Calculated properties

Task: estimate the HSE12s result for OSc3Si in Pm-3m.
Answer: unit cell volume (Z = 1) 79.09 Å³

Task: estimate the DFT-HSE06 result for Sb2TeO6 in Ccce.
Answer: volume of the unit cell 485.0 Å³ and number of atoms in the cell 36